Nb2VRh (P4/mmm), +4.5% biaxial strain in the (001) plane, other dimensions held by r²SCAN => average nearest-neighbour interatomic distance 2.805 angstrom, shortest V–neighbor distance in the first coordination shell 2.793 angstrom, longest V bond length in the first coordination shell 2.793 angstrom
orthorhombic InGa4P3Sb2 (No. 44) by MACE-MPA-0 (machine-learned potential) => volume per atom 25.3 Å³ per atom